Calculated properties

crystal	symmetry	system	functional	remark	result
iron-boron glass (86 at.% Fe and 14 at.% B)	-	-	r²SCAN	a learned potential made the glass	density 7.448 g/cm³; average coordination number 12.385; mean bond distance 2.507 Å; formation energy per atom (E_form) 0.069 eV atom⁻¹
Cu1 Te4 Zn3	P-43m	-1% biaxial strain in the (110) plane	GGA-PBEsol	without LO-TO splitting	highest-frequency Γ mode without LO–TO splitting 193 cm⁻¹
2H-gallium antimonide	-	Te_Sb defect	r²SCAN+rVV10 with HSE06 band edges	-	transition level ε(+1/0) measured from the VBM 0.73 eV; transition level ε(+1/0) measured down from the CBM 0.01 eV
Pd6 Si1 Sn2	P-62m	-	r²SCAN	-	shear modulus of elasticity 49.5 GPa; Young's modulus E 134 GPa; Poisson ratio 0.36; density 10.4 g/cm³; bulk modulus B 154 GPa; elastic anisotropy (universal index) 0.77
TaAs2(20-1)/KCuO2(010) interface	-	-	r²SCAN+rVV10	-	closest atomic contact across the interface 3.47 Å; potential step due to the interface dipole 2.16 eV
C3 F4	Pbcn	-	r²SCAN+rVV10	-	electron DOS mass mde 0.68 m_0; effective density of states for electrons at T = 300 K 1.4e+19 per cm³; splitting between the lowest and second-lowest conduction bands 1.12 eV; effective hole mass 5.4 m_0; mh* (DOS) 9.6 m_0; Nv at 300 K 7.4e+20 per cm³
Ba2 Ge1	Pnma	Co_Ba defect, site 4c at 0.02 0.25 0.17, in the growth that favours it most	r²SCAN with HSE06 band edges	further charges may be stable	formation energy E_f of the defect with charge -1 for a Fermi level at the top of the valence band 2.28 eV; formation energy E_f of the defect with charge -2 for a Fermi level at the top of the valence band 3.03 eV
Au2 In1 Zr3	P4/mmm	+2% uniaxial strain along [001]	DFT-LDA	-	mean atomic volume 19.2 A^3/atom
Al1 Ca2 Li1 Se4	I-4	-	HSE	-	density 3.091 g/cm³; average nearest-neighbor distance ⟨dNN⟩ 2.536 Å; unit-cell edge length a 6.258 Å; cell length c 11.79 Å; average nearest-neighbor distance at the 4-coordinate Ca site 2.850 Å
Ag3 Ca2 Sn1	R-3m	-	optB88-vdW	-	electronic DOS in a window of about ±0.2 eV centered on the Fermi energy 0.502 states/eV per atom
Ba4SrB3N6	Im-3m	-	r²SCAN	-	formation enthalpy -1.15 eV atom⁻¹
B2 Nb1 Ru5 Zr2	P4/mbm	-	r²SCAN	-	formation enthalpy -0.69 eV atom⁻¹
SrRuSi2	P21/m	-	isotropic Eliashberg theory in r²SCAN	-	superconducting transition temperature from isotropic Eliashberg theory 0.0 K
HgCo(CO3)2	R-3	-	r²SCAN+U	-	convex hull distance ΔE_hull 0.0 meV per atom; density 5.86 g/cm³; formation energy with SOC -1.314 eV atom⁻¹
ZnAu2SnTe4	I-42m	-	r²SCAN+rVV10	-	DOS at EF with SOC 0.11 per eV per atom
Ag2 Nb1 Zn3	P4/mmm	-	r²SCAN	-	CIE 1976 lightness 78; colour parameter a* 2; CIE 1976 b* coordinate 6; CIELAB chroma C* 6